Ni2Se3 (space group P21/m) was studied in PBEsol+DMFT, where its largest paramagnetic-state d-shell local moment at long times equals 0.138 μB, its maximum equal-time d-shell moment equals 1.086 μB and its quasiparticle mass enhancement factor m*/m_b equals 1.262.
Cr2AlN (chromium aluminum nitride) (space group P63/mmc) was studied in PBEsol+DMFT, where its largest paramagnetic-state d-shell local moment at long times equals 1.804 μB and its maximum equal-time d-shell moment equals 2.608 μB.
CuAl2-type diiron boride was studied in PBEsol+DMFT, where its largest paramagnetic-state d-shell local moment at long times equals 1.049 μB, its maximum equal-time d-shell moment equals 2.019 μB and its quasiparticle mass enhancement factor m*/m_b equals 2.430.
LaTi2GaC (space group P4/mmm) was studied in PBEsol+DMFT, where its largest paramagnetic-state d-shell local moment at long times equals 0.354 μB, its maximum equal-time d-shell moment equals 1.613 μB and its quasiparticle mass enhancement factor m*/m_b equals 1.413.
Mn3SO8 (space group P2) was studied in PBEsol+DMFT (remark: not the ground state), where its largest paramagnetic-state d-shell local moment at long times equals 3.875 μB and its maximum equal-time d-shell moment equals 3.965 μB.
Mn5Pt (space group Pmmm) was studied in PBEsol+DMFT, where its largest paramagnetic-state d-shell local moment at long times equals 0.725 μB, its maximum equal-time d-shell moment equals 2.201 μB and its quasiparticle mass enhancement factor m*/m_b equals 1.657.
Within PBEsol+DMFT, Ir3Co4Pt (space group P4mm) is found to have a largest paramagnetic-state d-shell local moment at long times of 1.119 μB, a maximum equal-time d-shell moment of 1.719 μB and a quasiparticle mass enhancement factor m*/m_b of 2.144.
Within PBEsol+DMFT, intermetallic Rh2CuAl3 (space group P4/mmm) is found to have a largest paramagnetic-state d-shell local moment at long times of 0.000 μB, a maximum equal-time d-shell moment of 1.106 μB and a quasiparticle mass enhancement factor m*/m_b of 1.053.